Ag5Au6Zn (C2/m); r2SCAN meta-GGA; reflectivity at 450 nm 39 %; reflectivity at 550 nm 86 %; reflectivity at 633 nm 93 %; reflectivity at 650 nm 93 %
NaFe(SO4)F (C2/c); HSE06 hybrid DFT; largest unsigned sphere-projected magnetic moment among iron sites 3.41 Bohr magnetons
Ba2InGaS5 (Cmc21); r2SCAN+rVV10; heat of formation -1.60 eV atom⁻¹
AuRhF6 (C2/m); r2SCAN+rVV10; heat of formation -1.39 eV atom⁻¹
CdGaNO (Pca21), (110) surface, 8.9 Å film; SOGGA (remark: doubtful: it includes the strain energy of another functional's geometry); E_surf 1.51 J/m2
AlTaO4 (C2/m); r2SCAN meta-GGA; band-gap shift per unit pressure 6.8 meV/GPa; calculated band-gap deformation potential dE_g/d ln V -1.37 eV; calculated volume deformation potential of the minimum direct band gap -2.00 eV; bulk modulus (K) 201 GPa
Mg5Hf (P4/mmm); r2SCAN meta-GGA; absorptive part of the interband relative permittivity at 3 eV 6.1; absorptive part of the interband relative permittivity at 5 eV 1.7
SiSSe (Ima2); optB88-vdW; heat of formation -0.56 eV atom⁻¹
Nb2V3Cr (Cmmm); PET-OMat-S (machine-learned potential); G_H 15.28 GPa; E_Hill 44.54 GPa; maximum zone-centre vibrational frequency of the computational cell 270.9 1/cm; mixing enthalpy with respect to Cmmm V5Cr and Cmmm Nb5Cr 48.25 meV/atom; Voigt-Reuss-Hill Poisson ratio ν_VRH 0.457; polycrystalline longitudinal sound velocity 5.156 km s⁻¹
BaAl2Te4(100) (P4/nbm), 12.7 Å thick film; r2SCAN meta-GGA; surface electron affinity (EA) 3.46 eV
BaSrHgGe (Imma); r2SCAN meta-GGA; heat of formation -0.61 eV atom⁻¹
HfIr2Cu (I4/mmm); DFT (PBEsol); electrical resistivity at 300 K 23.8 μΩ cm
Y4RuIn2 (C2/m); r2SCAN meta-GGA; number of 4d electrons per yttrium atom in filled states 1.9; centre of gravity of the occupied Y 4d states with respect to the Fermi energy -1.56 eV; number of 4d electrons per ruthenium atom in filled states 7.5; centre of gravity of the occupied Ru 4d states with respect to the Fermi energy -2.00 eV; number of 5s electrons per indium atom in filled states 1.2; centre of gravity of the occupied In 5s states with respect to the Fermi energy -5.69 eV
Ag2ZnCdInGa (Pm), m/n superlattice, m = 1, n = 1; DFT-LDA; mean density of states in a window of roughly ±0.4 eV centred on E_F 0.305 states/eV per atom
film of rock-salt NaH (100) on rhombohedral LiCoO2 (0001); r2SCAN+rVV10; W_sep 0.655 J/m2; closest atomic contact across the interface 1.82 Å; interface dipole Δ 1.91 eV
C7H5ClO3 (P21/c); r2SCAN+rVV10 shifted to the HSE06 gap; direct optical absorption onset E_onset at 1 μm⁻¹ 3.68 eV; calculated energy difference ΔE (absorption onset minus band gap) 0.06 eV; direct optical absorption onset E_onset at 10 μm⁻¹ 3.71 eV; α_dir(589 nm) 0.00 per μm; ideal solar conversion efficiency of a 0.5 micron thick PV cell without phonon-assisted absorption 0.6 %
diamond cubic Si (Fd-3m), Ge on Si's site next to Sn on Si's site; HSE06 hybrid DFT; binding energy E_b (Ge_Si^{0} + Sn_Si^{0} -> (Ge_Si-Sn_Si)^{0}, > 0 is attractive) 0.01 eV
NbAgCu4 (F-43m); DFT (PBEsol) (remark: without LO-TO splitting); highest Γ-point phonon frequency 364 1/cm
ordered Ga0.25Al0.75Te (P3m1); r2SCAN+rVV10; bulk modulus 26 GPa
MgGeN2 (I-42d); r2SCAN meta-GGA (remark: signs depend on the cell's orientation); r63^ion 0.99 pm/V; r41^ion 0.63 pm/V
CaHgO2 (R-3m); r2SCAN0; magnetic moment per atom 0.00 μB per atom
Ba5P8 (C2/m); r2SCAN+rVV10; C44 25.0 GPa; C55 30.6 GPa; C66 23.0 GPa; C15 -3.3 GPa; C25 8.8 GPa; C35 1.2 GPa
Ca2Ir3Al9 (Cmcm); r2SCAN meta-GGA; main component V_zz of the EFG tensor at Ca -0.59 ×10²¹ V/m²; electric field gradient asymmetry η at the calcium nucleus 0.68; magnitude of the Ca quadrupole coupling constant 0.581 MHz; highest zero-field quadrupole resonance frequency of the Ca nuclei 0.119 MHz
La2NiRh4P3 (P-4m2); r2SCAN meta-GGA; mean Ni spin magnetic moment including the spin polarization it induces 0.69 Bohr magnetons
Sc6GaTe5 (C2/m); r2SCAN+rVV10 (remark: metallic, and in good metals electrons carry most of the heat); B/G 1.68; v_l 4.68 km s⁻¹; shear wave velocity 2.70 km s⁻¹; Debye-averaged speed of sound 2.99 km s⁻¹; Debye temperature 306 K; κ_ph,min 0.66 W/(m·K)
TaWN (P4/nmm); r2SCAN meta-GGA; density of states at the Fermi energy including spin-orbit interaction 0.22 per eV per atom; cohesive energy per atom with spin-orbit coupling (SOC) 7.45 eV atom⁻¹
interface between Na (110) and polar orthorhombic hafnia-type ZrO2 (210); r2SCAN+rVV10 with HSE06 band edges; Φ_Bn 0.78 eV
Cs2YP2S7 (C2); r2SCAN+rVV10; convex hull distance ΔE_hull 0.0 meV/atom; E_coh per atom 4.13 eV atom⁻¹; density 3.32 g cm⁻³
WZn6 (Fm-3m), Cr substitutional on W, 1 in every 4 substituted; HISS; spin polarisation in the vicinity of the Fermi level -50.51 %; maximum local spin moment 3.733 Bohr magnetons
As2Se2S (R-3m); HSE06 hybrid DFT; calculated monolayer band gap 1.29 eV
C12H8Cl2N2O4S (P-1); r2SCAN+rVV10 shifted to the HSE06 gap; n(589 nm) at 47° from the a axis 1.76; refractive index at 589 nm for light polarized at 44° to b 1.79; principal index of refraction at λ = 589 nm with vibration direction 45° from c 1.96
huebnerite manganese tungsten oxide; r2SCAN+U, harmonic (remark: with Born charges and ε∞ in PBEsol+U); highest phonon frequency as q → 0 including the nonanalytic term 882 1/cm